First-principles data

r2SCAN gives AuBiTe3 (Cmc21) a unit cell volume (20 atoms) of 694.1 Å³.
PET-MAD-S 1.6 (machine-learned potential) predicts that InB4N5 (Imm2) has a volume of the conventional unit cell of 146.5 Å³, a number of atoms in the cell of 20 and a volume per atom of 7.327 Å³.
rev-vdW-DF2 gives Hf2CN (P4/mmm) a cell volume V of 47.75 Å³, a number of atoms in the cell of 4 and a volume per atom of 11.94 Å³.
r²SCAN+rVV10 gives HfSiS (P4/nmm) a unit-cell volume (6 atoms) of 99.00 Å³.
r2SCAN gives CsRb5BaSi8O20 (Pm) a cell volume of 586.6 Å³ and a number of formula units Z of 1.
r2SCAN gives ordered Mg0.6Zn0.4O (R-3m) a volume of the conventional unit cell (hexagonal axes, 30 atoms) of 284.1 Å³ and a volume per atom of 9.470 Å³.
PBEsol gives TiNb3C4 (Pm-3m) a cell volume V (Z = 1) of 85.97 Å³ and a volume per atom of 10.75 Å³.
PBEsol predicts that AuAg4In (P3m1) has a unit cell volume (Z = 1) of 106.0 Å³ and a volume per atom of 17.67 Å³.
PBEsol gives zinc-blende SiGe (F-43m) a cell volume of 171.6 Å³ and a number of formula units Z of 4.
HSE06 predicts that ZnCN2 (I-42d) has a unit-cell volume (Z = 4) of 121.4 Å³ and a volume per atom of 7.590 Å³.
PBEsol predicts that La3PSe2 (Immm) has a unit-cell volume (Z = 2) of 324.9 Å³.
r²SCAN+rVV10 predicts that Cs2TcO3F3 (P6_3mc) has a unit cell volume (18 atoms) of 340.4 Å³.
r2SCAN gives Mg6SeS5 (C2/m) a unit cell volume of 434.2 Å³ and a number of atoms in the cell of 24.
r2SCAN gives Nb6Tc7Al (R-3) a unit cell volume (hexagonal axes) of 659.8 Å³ and a number of formula units Z of 3.
r²SCAN+rVV10 gives V3PdSb3 (P2_1) a volume of the conventional unit cell (Z = 2) of 269.4 Å³.
PBE gives B2 MgAg (Pm-3m) a unit-cell volume (2 atoms) of 37.10 Å³.
revPBE+D3 predicts that c-Zr3N4 (I-43d) has a unit-cell volume (28 atoms) of 300.4 Å³.
r2SCAN gives Ti2TcOs (Fm-3m) a cell volume of 234.7 Å³ and a number of atoms in the cell of 16.
r²SCAN+rVV10 gives Ta2O5 (C2/m) a unit cell volume (14 atoms) of 192.4 Å³.
r2SCAN gives TaWNbRu (F-43m) a unit cell volume (16 atoms) of 257.9 Å³.
HSE06 gives CuHg2AlSe4 (I-42m) a volume of the unit cell (Z = 2) of 407.6 Å³.
r2SCAN predicts that Fe3Co9Si3B (I4mm) has a unit cell volume (Z = 2) of 334.1 Å³.
PBE gives thortveitite-type In2Ge2O7 (C2/m) a volume of the unit cell of 297.3 Å³ and a number of atoms in the cell of 22.
r²SCAN+rVV10 gives SrAu2S2 (I4_1/amd) a unit cell volume of 474.4 Å³ and a number of formula units Z of 4.
r2SCAN predicts that HfZr3O8 (Pmm2) has a unit-cell volume of 135.0 Å³ and a number of formula units Z of 1.
PET-OMat-S+D3(BJ) (machine-learned potential) predicts that LuF3 (P-3m1) has a unit cell volume (4 atoms) of 54.47 Å³.
PBEsol predicts that WCoNi2 (I4/mmm) has a unit cell volume (Z = 2) of 91.15 Å³.
HISS gives BaScAl (P4/nmm) a unit cell volume of 200.4 Å³ and a number of formula units Z of 2.
PBEsol gives Sb2CoNiO6 (P4mm) a unit cell volume (10 atoms) of 110.8 Å³.
r²SCAN+rVV10 predicts that C28H36O2S4Si2 (P-1) has a conventional cell volume (Z = 1) of 707.0 Å³.
SG4 predicts that La2TaNb3Ru4 (C222) has a unit cell volume of 405.7 Å³ and a number of formula units Z of 2.
PBEsol predicts that La4BiSb3 (Pm-3m) has a unit cell volume (Z = 1) of 271.5 Å³ and a volume per atom of 33.94 Å³.